Computed values

* Al4NP2As (P-4m2): LDA cell volume (Z = 1) 139.4 Å³, volume per atom 17.43 Å³
* Cs2OTe2 (Cc): r2SCAN+rVV10 cell volume (20 atoms) 815.4 Å³